DFT results

| Compound | Space group | Functional | Remark | Result |
|---|---|---|---|---|
| Ca3SnTe4 | P4/mmm | r²SCAN+rVV10 | - | net magnetic moment 0.00 μB/formula unit |
| CsBiTa2O7 | Pmm2 | r2SCAN | - | total magnetic moment 0.00 μB per formula unit |
| YCo2GeAs | Fmm2 | r2SCAN | another spin order may be lower | total magnetic moment 1.58 μB/formula unit |
| Cu3WSe5 | P3 | r²SCAN+rVV10 | - | total spin moment per formula unit 0.00 μB |
| HgGaF4 | P21/c | r2SCAN | - | total spin moment 0.00 μB/formula unit |
| KCu3S3 | Fmmm | r²SCAN+rVV10 | - | net moment 0.00 μB/formula unit |
| Fe3Ni2 | P4/mmm | PBEsol | - | total magnetic moment per formula unit 8.45 μB |
| SmNiRuGe2 | I-4m2 | optB88-vdW+U+SOC | another spin order may be lower | net moment 5.98 μB/formula unit |